Calculated properties

1. LaRuGe3 [I4mm], (100) surface, ending in LaRuGe3 over LaRuGe3: r2SCAN outward displacement of the outermost La atoms relative to the slab centre -0.21 Å, outward displacement of the outermost Ru atoms relative to the slab centre -0.08 Å
2. Y$_3$ZrN$_4$ [Cmmm], (201) facet, terminated by Y$_3$ZrN$_4$ over Y$_3$ZrN$_4$: r2SCAN outward displacement of the outermost Y atoms relative to the slab centre -0.03 Å, outward displacement of the outermost Zr atoms relative to the slab centre -0.21 Å
3. GdZnAsO [P4/nmm], (102) facet, terminated by ZnO over As: r2SCAN outward displacement of the outermost Zn atoms relative to the slab centre -0.25 Å, outward displacement of the outermost O atoms relative to the slab centre -0.10 Å
4. alpha-Na$_2$MgPb, (10$\bar{1}$0) facet, terminated by a half-occupied layer of Mg over Na$_2$Pb: r2SCAN outward displacement of the outermost Mg atoms relative to the slab centre -0.31 Å
5. Cr2B [I4/mcm], (101) surface, ending in Cr over B: r2SCAN outward displacement of the outermost Cr atoms relative to the slab centre -0.17 Å
6. Mg$_5$Pt$_4$Au [P4/mmm], (001) facet, terminated by a half-occupied layer of Au over Mg: r2SCAN outward displacement of the outermost Au atoms relative to the slab centre -0.13 Å
7. melilite-type Ba$_2$MgGe$_2$O$_7$, (101) facet, terminated by O (out of GeO) over Ba, 2 O, Ge (out of GeO) and MgO: r2SCAN outward displacement of the outermost O atoms relative to the slab centre -0.12 Å
8. Sc$_6$AsS$_4$ [Cmcm], (001) facet, terminated by a half-occupied layer of Sc over S and Sc: r2SCAN outward displacement of the outermost Sc atoms relative to the slab centre -0.33 Å
9. B2 ScRh [Pm-3m], (111) surface, ending in half a plane of Rh over Sc: r2SCAN outward displacement of the outermost Rh atoms relative to the slab centre -0.42 Å
10. CaPb$_2$UO$_6$ [P2$_1$/c], (10$\bar{1}$) facet, terminated by O over O: r2SCAN outward displacement of the outermost O atoms relative to the slab centre -0.22 Å
11. Sr3AlO4F [I4/mcm], (112) surface, ending in half a plane of Sr4O2 over 2 O: r2SCAN outward displacement of the outermost O atoms relative to the slab centre -0.22 Å
12. Y$_6$BSe$_3$S$_2$ [C2/m], (010) facet, terminated by SeS over 2 Y: r2SCAN outward displacement of the outermost S atoms relative to the slab centre 0.01 Å, outward displacement of the outermost Se atoms relative to the slab centre 0.08 Å
13. Ag$_2$GeO$_3$ (silver metagermanate) [P2$_1$2$_1$2$_1$], (001) facet, terminated by Ag over O: r2SCAN outward displacement of the outermost Ag atoms relative to the slab centre -0.78 Å
14. HoMnSi [Pnma], (101) facet, terminated by HoSi over Ho: r2SCAN outward displacement of the outermost Si atoms relative to the slab centre -0.16 Å, outward displacement of the outermost Ho atoms relative to the slab centre -0.11 Å
15. BiInS3 [P21/m], (100) surface, ending in S over InS: r2SCAN+rVV10 outward displacement of the outermost S atoms relative to the slab centre -0.04 Å
16. Ni$_2$Ga [P6$_3$/mmc], (10$\bar{1}$0) facet, terminated by a half-occupied layer of Ni over NiGa: r2SCAN outward displacement of the outermost Ni atoms relative to the slab centre -0.29 Å